Simulation summary

At the r²SCAN+rVV10 level, SrScInBr₆ (space group P-31c) shows a mean net atomic charge of Sr from Bader analysis of 1.59 e, a mean net atomic charge of Sc from Bader analysis of 1.93 e, a mean net atomic charge of In from Bader analysis of 0.79 e and a mean net atomic charge of Br from Bader analysis of -0.72 e.